Simulation summary

Compound & Space group & System & Functional & Result \\
\hline
wurtzite BeTe & No. 186 & evaluated at temperature T = 600 K & DFT (r2SCAN) & median mean free path of heat-carrying phonons 68 nm; median v$_{g}$ of heat-carrying phonons 2.2 km s⁻¹; τ$_{median}$ of heat-conducting phonons 33 ps \\
CoSiF$_{6}$ & No. 148 & evaluated at temperature T = 300 K & r²SCAN+U & median mean free path of heat-carrying phonons 25 nm; median v$_{g}$ of heat-carrying phonons 3.5 km s⁻¹; τ$_{median}$ of heat-conducting phonons 6.8 ps \\
Y$_{5}$Ge$_{3}$ & No. 193 & evaluated at temperature T = 300 K & DFT (r2SCAN) & median mean free path of heat-carrying phonons 23 nm; median v$_{g}$ of heat-carrying phonons 2.7 km s⁻¹; τ$_{median}$ of heat-conducting phonons 8.8 ps \\
Sr2PtRuO6 & C2/m & at 300 K & DFT (r2SCAN) & median mean free path of heat-carrying phonons 42 nm; median v$_{g}$ of heat-carrying phonons 3.0 km s⁻¹; τ$_{median}$ of heat-conducting phonons 12 ps \\
Sr2Al(CO3)F5 & P21/c & at 300 K & DFT (r2SCAN) & median mean free path of heat-carrying phonons 21 nm; median v$_{g}$ of heat-carrying phonons 2.8 km s⁻¹; τ$_{median}$ of heat-conducting phonons 6.4 ps \\
V$_{2}$Ni$_{3}$O$_{8}$ & No. 64 & evaluated at temperature T = 300 K & r²SCAN+U & median mean free path of heat-carrying phonons 80 nm; median v$_{g}$ of heat-carrying phonons 3.6 km s⁻¹; τ$_{median}$ of heat-conducting phonons 21 ps \\
NaCaAsO4 & Pnma & at 600 K & DFT (r2SCAN) & median mean free path of heat-carrying phonons 10 nm; median v$_{g}$ of heat-carrying phonons 2.9 km s⁻¹; τ$_{median}$ of heat-conducting phonons 3.2 ps \\
Ni$_{3}$Se$_{4}$O$_{10}$Cl$_{2}$ & No. 12 & evaluated at temperature T = 300 K & r²SCAN+U & median mean free path of heat-carrying phonons 12 nm; median v$_{g}$ of heat-carrying phonons 2.4 km s⁻¹ \\
ScBiSe$_{3}$ & No. 11 & evaluated at temperature T = 300 K & r²SCAN+rVV10 & median mean free path of heat-carrying phonons 36 nm; median v$_{g}$ of heat-carrying phonons 1.7 km s⁻¹; τ$_{median}$ of heat-conducting phonons 21 ps \\
sigma-Ta2Al & P42/mnm & at 300 K & DFT (r2SCAN) & median mean free path of heat-carrying phonons 120 nm; median v$_{g}$ of heat-carrying phonons 2.4 km s⁻¹; τ$_{median}$ of heat-conducting phonons 53 ps \\
CoSrGe$_{2}$O$_{6}$ & No. 15 & evaluated at temperature T = 600 K & r²SCAN+U & median mean free path of heat-carrying phonons 15 nm; median v$_{g}$ of heat-carrying phonons 2.8 km s⁻¹; τ$_{median}$ of heat-conducting phonons 4.8 ps \\
Mn$_{3}$OF$_{5}$ & No. 12 & evaluated at temperature T = 600 K & r²SCAN+U & median mean free path of heat-carrying phonons 6.5 nm; median v$_{g}$ of heat-carrying phonons 2.7 km s⁻¹; τ$_{median}$ of heat-conducting phonons 1.9 ps \\